Formula & Symmetry & Theory & Mixing energy relative to CuAlSe$_2$ and CuAlS$_2$ in the P42/m structure [meV/atom] \\
\hline
CuAlSeS & #6 & optPBE-vdW & 1.274 \\